Calculated properties

Formula, Functional, Unit cell volume (hexagonal axes) [Å³], Number of formula units Z
rh-In₂O₃, DFT-PBEsol, 383.7, 6